Calculated properties

Task: estimate the r2SCAN+rVV10 result for PdInTe4 in C2/c, No. 15.
Answer: E_form -0.30 eV per atom

Q: What does HSE06+SOC give for holes in MgIn2S4 in Fd-3m?
A: The (S²σ/τ)_max at T = 300 K is 43 ×10¹⁰ W/(m K² s), the (S²σ/τ)_max at T = 600 K is 59 ×10¹⁰ W/(m K² s) and the (S²σ/τ)_max at T = 900 K is 66 ×10¹⁰ W/(m K² s).